crystal, symmetry, case, functional, net spin moment [μ_B/atom]
NiGe₆, R3̄m, -, r2SCAN, 0.00
Mo₂V₂S₃Te₅, P3m1, -, PBEsol+SOC, 0.12
Cu₂OF₂, C2/c, -, r2SCAN+U+rVV10, 0.00
SrRuTeO₆, P312, -, LDA, 0.22
Cs₃AgCa₂Cl₉, P3̄m1, -, r2SCAN+rVV10, 0.07
Ti4CoHg, P4/mmm, -, r2SCAN, 0.05
KPt3In, P63/mmc, -, r2SCAN, 0.00
B₂S, I4₁/amd, -, r2SCAN, 0.00
MgMnI4, R-3m, -, r2SCAN+U+rVV10, 0.83
SrTaCu₂As₃, C2/m, -, r2SCAN, 0.00
orthorhombic silicon disulfide, -, -, r2SCAN+rVV10, 0.00
Mn₃Ir, I4/mmm, "biaxial ε∥ = +2.4%, (001) plane", SOGGA11, 0.21